{"formula": "Ti3Rh4Sn", "sg": "Pmma", "xc": "DFT-r2SCAN", "energy above the hull (EAH) [meV/atom]": 45, "cohesive energy per atom [eV per atom]": 5.65, "D(EF) [per eV per atom]": 0.67, "unrenormalised electronic heat capacity coefficient [mJ/(mol K²)]": 12.72, "mass per unit volume [g/cm3]": 9.19, "E_form (SOC) [eV per atom]": -0.759}
{"formula": "Y2C", "sg": "P-3m1", "xc": "r2SCAN+rVV10", "energy above the hull (EAH) [meV/atom]": 22, "cohesive energy per atom [eV per atom]": 5.87, "D(EF) [per eV per atom]": 0.59, "unrenormalised electronic heat capacity coefficient [mJ/(mol K²)]": 4.14, "mass per unit volume [g/cm3]": 4.52}